First-principles data

ZnGePAs (Cm) by MACE-MPA-0 (machine-learned potential) => unit-cell volume 174.6 Å³, number of formula units Z 2
Ba₂Bi₂O₅ (Pbam) by HSEsol => unit-cell volume (18 atoms) 315.0 Å³, volume per atom 17.50 Å³
LiCd₃Ti₄Al₄Ga₄ (Fmm2) by MACE-MPA-0 (machine-learned potential) => unit-cell volume (64 atoms) 1055 Å³
TaW (Cmm2) by EAM (force field) => unit-cell volume 201.6 Å³, number of formula units Z 6
Tm₂NiPd₃In₂ (Pn3̄m) by r2SCAN meta-GGA => unit-cell volume 289.4 Å³, number of atoms in the cell 16
ZnScZr₂ (P4mm) by DFT (PBEsol) => unit-cell volume (4 atoms) 80.90 Å³, volume per atom 20.22 Å³
RuZnGaAl (F-43m) by r2SCAN meta-GGA => unit-cell volume (16 atoms) 222.0 Å³
CoAgB2 (Amm2) by DFT (PBE) => unit-cell volume 82.63 Å³, number of formula units Z 2
Pb₂ZrTiO₆ (Pmm2) by DFT (PBEsol) => unit-cell volume 135.8 Å³, number of atoms in the cell 10
zincblende AlP (F4̄3m) by r2SCAN+rVV10 => unit-cell volume (Z = 4) 163.7 Å³, volume per atom 20.46 Å³
Rb₂CsNbS₄ (I4̄2m) by SG4 => unit-cell volume 652.7 Å³, number of atoms in the cell 16
Sn₂PtS₄Se₂ (P3m1) by optB88-vdW => unit-cell volume 208.3 Å³, number of formula units Z 1